First-principles data

Task: estimate the GGA-PBEsol result for indium gallium aluminum nitride (InGa3Al4N8) (space group R3m).
Answer: unit cell volume (hexagonal axes) 547.0 Å³ and number of formula units Z 3

Task: estimate the r2SCAN meta-GGA result for ordered Hf0.5Ti0.5IrCuGa (space group P-4m2).
Answer: unit cell volume (8 atoms) 117.0 Å³

Task: estimate the r2SCAN meta-GGA result for calcium titanium oxide (Ca3TiO5) (space group Pnma).
Answer: unit cell volume 485.3 Å³ and number of atoms in the cell 36

Task: estimate the MACE-MPA-0 (machine-learned potential) result for BBaCuSe3 (space group C2/m).
Answer: unit-cell volume (Z = 4) 627.9 Å³

Q: What does r2SCAN meta-GGA give for intermetallic LaCu2Sn2 (space group P4/nmm)?
A: The unit cell volume (Z = 2) is 214.7 Å³.

Task: estimate the EAM (force field) result for intermetallic PtPd5Ag4 (space group P4/mmm).
Answer: conventional cell volume (Z = 1) 155.0 Å³

Q: What does GFN1-xTB (tight binding) give for Ag5Br4F (space group I4/mmm)?
A: The unit cell volume (20 atoms) is 491.7 Å³.

Q: What does GGA-PBEsol give for intermetallic MgLu (space group R-3m)?
A: The cell volume V (hexagonal axes, 6 atoms) is 149.2 Å³.

Task: estimate the GGA-PBE result for BiCo4Ge (space group P-6m2).
Answer: cell volume V 80.73 Å³ and number of atoms in the cell 6

Q: What does r2SCAN meta-GGA give for intermetallic Y4RuSn (space group C2/c)?
A: The unit cell volume is 672.2 Å³ and the number of atoms in the cell is 24.

Task: estimate the r²SCAN+rVV10 result for HgBiSb (space group C2/m).
Answer: unit cell volume (12 atoms) 363.1 Å³ and volume per atom 30.26 Å³

Q: What does HSE06 hybrid DFT give for Al2S2Se (space group C2/m)?
A: The volume of the conventional unit cell (20 atoms) is 395.4 Å³ and the volume per atom is 19.77 Å³.